Simulation summary

Crystal; Space group; Functional; Absorption of a small sphere in water (400 to 700 nm) [μm²/μm³]; Absorption of a small sphere in water (700 to 1350 nm) [μm²/μm³]
SrPt2InSn; P21/m; r²SCAN; 26; 4.4
BaSr3Ag; Pm-3m, #221; r²SCAN; 55; 9.6
SrMg6Zn6; Immm, #71; r²SCAN; 9.6; 2.4
Mg2AgAu4Al; R-3m; r²SCAN; 10; 2.8